Simulation summary

Ac2 O6 Rh1 Zn1 (P2₁/c) / DFT (r2SCAN) / electron density of states mass 9.3 m_e / effective density of conduction states at 300 K 7.1e+20 per cm³ / distance to the next conduction band of its spin 0.00 eV / hole mass 6.7 m_e / hole density of states mass 7.1 m_e / effective density of valence states at 300 K 4.8e+20 per cm³
ZB gallium monoarsenide, Hᵢ–Hᵢ pair / hybrid DFT (HSE06) / net spin moment (charge 0) 0 μB
Al4 Co1 Fe3 (P4/mmm) / DFT (r2SCAN) / energy above competing phases 15 meV/atom / cohesive energy 4.44 eV/atom / states at Fermi level 0.23 per eV per atom
Mn1 Nb3 S6 (P6₃22), (101̄0) slab, a half-occupied layer of Nb₂S₄ termination above MnNb₂S₄ / DFT (r2SCAN) / outer atoms move out from slab middle (S) -0.01 Å / outer atoms move out from slab middle (Nb) -0.33 Å
Rh1 Y2 (C2/m) / DFT (r2SCAN) / states at the Fermi level 0.86 per eV per atom
Ga1 In2 Mg1 (P4/mmm) / DFT (r2SCAN) / mean Bader basin volume (Mg) 7.7 Å³ / mean Bader basin volume (In) 28.0 Å³ / mean Bader basin volume (Ga) 25.2 Å³
Cl6 Np1 U1 (R3̄) / hybrid DFT (HSE06) / computed band gap 2.72 eV
Ba1 Mg1 Sn2 Zn1 (I4̄m2) / DFT (r2SCAN) / interband ε2 (0.5 eV) 23 / interband ε2 (0.75 eV) 12 / interband ε2 (1 eV) 15 / interband ε2 (1.25 eV) 24 / interband ε2 (1.5 eV) 22 / interband ε2 (2 eV) 24